[r²SCAN] Na5CuO2(CO3) (Pmm2, no. 25): mh* along a = 6.6 mₑ
[HSE06] C19H12O2S2 (C2/c, no. 15): computed band gap = 3.40 eV
[HSE06] RhPdIn2 (P4/mmm), started as P4/mmm (form 2): cell volume per atom = 16.9 Å^3/atom
[HSE06] double perovskite NaCa2IO6, (001) face, Ca-terminated, with O beneath, from the bulk band edges: surface ionisation energy = 5.63 eV
[PBEsol] delta-hafnium nitride: intrinsic resistivity at 300 K = 11.0 μΩ·cm; vs expt.: resistivity = 32 μΩ cm (NaCl type)
[r2SCAN+rVV10 and r2SCAN] Tl3NbS4 (I-43m, no. 217): ⟨ħω_LO⟩ = 18 meV
[HSE06] Cd2ZnS3 (Imm2), (100) surface, ending in Cd2ZnS3 over Cd2ZnS3, from the bulk band edges: conduction band minimum below the vacuum level = 4.27 eV
[r²SCAN] MnPd8 (I4/mmm), (110) surface, 11.6 Å film: total magnetic moment per atom = 0.73 μ_B/atom
[r²SCAN] Mg8Pd2Au (C2/m, no. 12): EFG tensor eigenvalue Vzz for Pd = 2.66 ×10²¹ V/m², η of the EFG at Pd = 0.07, modulus of the palladium nuclear quadrupole coupling e²Qq/h = 42.5 MHz, highest Pd NQR frequency = 12.7 MHz
[PBEsol] LaSc2NC2 (P-3m1), on the lattice of LaSc2NO2: lowest ω_opt(Γ) (< 0 if imaginary) = 110.9 cm⁻¹
[r²SCAN] AgCuCdSnS4 (I-4): cell volume per atom = 22.8 Å^3/atom
[PBEsol] RuGa2 (Fddd, no. 70), -2% equibiaxial strain in (100): cell volume per atom = 13.5 Å^3/atom